Simulation summary

Pd$_2$BaS$_4$ (P2$_1$/m) by r²SCAN -> shear modulus 21.2 GPa, elastic modulus 56.1 GPa, Poisson's ratio ν 0.32, mass per unit volume 5.05 g/cm³, hydrostatic bulk modulus 50.5 GPa, universal anisotropic index 0.69
SnHf$_7$O (P3m1) by r²SCAN -> shear modulus 59 GPa, elastic modulus 154 GPa
PdBaO$_3$ (C2/m) by r²SCAN -> shear modulus 27.7 GPa, elastic modulus 74.8 GPa, Poisson's ratio ν 0.35, mass per unit volume 6.49 g/cm³, hydrostatic bulk modulus 78.4 GPa, universal anisotropic index 6.0
Ca$_3$Ba$_3$As$_2$P$_4$ (P$\bar{6}$2m) by r2SCAN+rVV10 -> shear modulus 25.9 GPa, elastic modulus 65.6 GPa, Poisson's ratio ν 0.27, mass per unit volume 3.82 g/cm³, hydrostatic bulk modulus 46.9 GPa, universal anisotropic index 0.10